First-principles data

r²SCAN predicts that Ti$_5$Mo$_3$ (P4/mmm) (uniaxial [001] strain of -0.75%) has a N(E) within ~0.2 eV of E$_F$ of 1.499 states/eV per atom, an elastic strain energy of 0.197 meV per atom and an applied uniaxial stress (σ > 0 for tension) of -0.731 GPa.
GGA-PBEsol gives Ta$_2$MnRu (Fm$\bar{3}$m) a N(E) within ~0.2 eV of E$_F$ of 1.013 states/eV per atom, a mean Fermi speed of 2.958 10⁵ m/s, a modulus of rigidity (Hill average) of 80.76 GPa, an E$_{VRH}$ of 220.1 GPa, an elastic constant C$_{11}$ of 362.2 GPa and an elastic constant C$_{12}$ of 218.6 GPa.
r²SCAN gives CaIn$_2$Pb (P4/mmm) a N(E) within ~0.2 eV of E$_F$ of 0.413 states/eV per atom, a mean Fermi speed of 8.446 10⁵ m/s, a modulus of rigidity (Hill average) of 17.92 GPa, an E$_{VRH}$ of 47.15 GPa, an elastic constant C$_{11}$ of 63.78 GPa and an elastic constant C$_{12}$ of 31.41 GPa.
MGGAC predicts that ZrPtSe$_3$Te (Cm) has a N(E) within ~0.2 eV of E$_F$ of 0.107 states/eV per atom.
PBEsol+U+SOC gives SrLaPt$_2$Ge$_6$ (Amm2) a N(E) within ~0.2 eV of E$_F$ of 0.314 states/eV per atom.
GGA-PBEsol gives Fe$_4$Pt$_3$Ni$_2$ (C2/m) a N(E) within ~0.2 eV of E$_F$ of 0.778 states/eV per atom, a DOS spin polarization near E$_F$ of -45.54 % and a max. atomic spin moment m$_s$ of 2.778 Bohr magnetons.
r²SCAN predicts that LaAu$_4$Pb$_3$ (P4/mmm) (remark: doubtful) has a N(E) within ~0.2 eV of E$_F$ of 0.360 states/eV per atom.
GGA-PBEsol predicts that Sr$_3$ZnIn$_2$ (P4/mmm) has a N(E) within ~0.2 eV of E$_F$ of 0.625 states/eV per atom, an intraband plasma frequency ω$_p$ (isotropic average) of 4.689 eV, a basal-plane Drude plasma energy ħω_p of 4.712 eV, a Drude plasma frequency for light polarized along c of 4.643 eV, a ρ × λ (directional average) of 14.85 10⁻¹⁶ Ω m² and a resistivity–mean free path product in the basal plane of 15.31 10⁻¹⁶ Ω m².
GGA-PBEsol gives LaCd$_2$SiN (Cmcm) a N(E) within ~0.2 eV of E$_F$ of 0.255 states/eV per atom.
PBEsol+U gives ErZrCo$_2$ (Fm$\bar{3}$m) (remark: doubtful: the run may have ended in a false, metastable or unconverged electronic or spin state) a N(E) within ~0.2 eV of E$_F$ of 3.004 states/eV per atom, a mean Fermi speed of 1.011 10⁵ m/s, a DOS spin polarization near E$_F$ of -75.76 % and a max. atomic spin moment m$_s$ of 2.815 Bohr magnetons.
WC predicts that CoCu$_4$Sn (F$\bar{4}$3m) (remark: not the ground state) has a N(E) within ~0.2 eV of E$_F$ of 0.873 states/eV per atom and a DOS spin polarization near E$_F$ of -40.63 %.
r²SCAN gives Sr$_2$CuPd$_3$P$_4$ (P$\bar{4}$m2) a N(E) within ~0.2 eV of E$_F$ of 0.352 states/eV per atom.